First-principles data

When trigonal Ga$_2$NAs (P3m1, trigonal) is calculated with DFT (PBEsol), the volume of the conventional unit cell (Z = 2) is 132.6 Å³ and the volume per atom is 16.58 Å³.

We ran DFT (PBEsol) on Ti2Cr2CuTe8 (Imm2) and found that its cell volume V is 646.4 Å³, its number of formula units Z is 2 and its volume per atom is 24.86 Å³.